[DFT-r2SCAN] monoclinic Sr6AsN (C2/m, no. 12), uniaxial strain ∥ [100]: -2%: longest N bond length in the first coordination shell = 2.684 Å, strain averaged over the two transverse directions = 0.866 %